DFT results

With DFT (r2SCAN), we obtain for MnNbSi (space group P-62m) a current spin polarization of 0.0 %, a minimum plasma energy ħω_p over all directions of 1.79 eV, a largest principal plasma frequency of 1.83 eV, a resistivity scaling figure of merit ρ_0 × λ of 28.5 10⁻¹⁶ Ω m², a best-axis ρλ product of 27.6 10⁻¹⁶ Ω m² and a ρλ along the worst axis of 29.0 10⁻¹⁶ Ω m².